Computed values

Formula & Space group & Theory & ΔE to next VB (same spin) [eV] \\
\hline
PaMo5O16 & No. 3 & r2SCAN+U & 0.12 \\
Rb4EuBr6 & No. 167 & r2SCAN+rVV10 & 0.00 \\